Calculated properties

Formula  Space group  Method  Remark  Result
Rh2ZnSi2  P4/mbm  LDA  -  unit cell volume 132.9 Å³; number of formula units Z 2
Ag6PNbS8  P-4m2  r²SCAN  -  unit cell volume (Z = 1) 478.9 Å³; volume per atom 29.93 Å³
ordered Ga0.5Al0.5As0.75P0.25  Fmm2  PBEsol  -  conventional cell volume (32 atoms) 707.4 Å³; volume per atom 22.11 Å³
Ca2ZrTiO6  P4mm  PBEsol  -  conventional cell volume (10 atoms) 130.3 Å³; volume per atom 13.03 Å³
Mg3SnO  Pm-3m  r2SCAN+rVV10  -  volume of the conventional unit cell 81.30 Å³; number of formula units Z 1; volume per atom 16.26 Å³
Li2SnGeTe4  Fmm2  PBEsol  doubtful: it relaxed to a cell whose proportions differ from the given one's by over 8%  unit cell volume 948.2 Å³; number of formula units Z 4
ScFeBC  P4mm  PBEsol  -  unit cell volume (Z = 2) 84.47 Å³
Hf2MnIr  Cmcm  r²SCAN  -  unit cell volume 263.4 Å³; number of atoms in the cell 16
Cs7Sr17I39  P1  r2SCAN+rVV10  -  volume of the conventional unit cell 2638 Å³; number of atoms in the cell 63
Zn3MnFe8O16  R3m  r2SCAN+U  -  cell volume V (hexagonal axes, 84 atoms) 911.4 Å³
paraelectric antimony sulphoiodide  -  revPBE  it relaxed far from the starting structure  unit cell volume 626.9 Å³; number of atoms in the cell 12
NaBeN  I41/acd  r²SCAN  -  cell volume 517.9 Å³; number of formula units Z 16; volume per atom 10.79 Å³
ordered Hg0.4Mg0.6S0.2Te0.4Se0.4  Pm  r²SCAN  -  unit cell volume 589.2 Å³; number of atoms in the cell 20; volume per atom 29.46 Å³
TaNiSi  Pnma  r²SCAN  -  volume of the conventional unit cell 158.8 Å³; number of atoms in the cell 12
B2 MgY  Pm-3m  r²SCAN  -  conventional cell volume 55.38 Å³; number of atoms in the cell 2
WMoSi4  P2  PBEsol  -  cell volume 239.6 Å³; number of formula units Z 3